Formula & Space group & Method & Unit cell volume [Å³] & Number of formula units Z \\
\hline
KAl3Ge & P4/nmm & r2SCAN+rVV10 & 211.8 & 2 \\